DFT results

r2SCAN predicts that KCdN3O6 [R3] has a unit cell volume (hexagonal axes, Z = 3) of 450.4 Å³ and a volume per atom of 13.65 Å³.
r2SCAN gives RhBa2H5 [I4mm] a unit cell volume (16 atoms) of 258.7 Å³.
r2SCAN predicts that GaCuTm [Pnma] has a unit cell volume of 215.6 Å³ and a number of formula units Z of 4.
SevenNet-l3i5 (machine-learned potential) predicts that NiIrSi [P4/nmm] has a unit cell volume of 76.35 Å³ and a number of formula units Z of 2.
HSE06 predicts that AlYSe3 [P2_1/c] has a cell volume V of 1109 Å³ and a number of atoms in the cell of 40.
r2SCAN predicts that CrY2O6 [P2_1/m] has a volume of the unit cell (Z = 2) of 239.8 Å³.
r2SCAN gives SnTi3 [Pm-3m] a unit cell volume (Z = 1) of 73.68 Å³.
r2SCAN gives Zn3Ag2 [R-3m] a unit cell volume (hexagonal axes) of 228.7 Å³ and a number of atoms in the cell of 15.
PBEsol gives Ga2ZnS2Se2 [C2] a unit-cell volume (14 atoms) of 307.4 Å³.
MACE-MPA-0 (machine-learned potential) predicts that CoIrPt4 [Cmmm] has a cell volume (Z = 2) of 177.5 Å³.
r²SCAN+rVV10 gives PdYBaSe3 [P2_1/m] a cell volume of 326.9 Å³ and a number of formula units Z of 2.
MACE-MPA-0 (machine-learned potential) predicts that HgRuBa2O6 [Fm-3m] has a volume of the conventional unit cell of 615.4 Å³ and a number of atoms in the cell of 40.